Formula  Space group  Method  Result
InNi6Pb  Pmm2  PBE  cell volume V 106.7 Å³; number of atoms in the cell 8; volume per atom 13.34 Å³
Co2I8Pu  P-1  r2SCAN+U+rVV10  volume of the conventional unit cell 429.7 Å³; number of atoms in the cell 11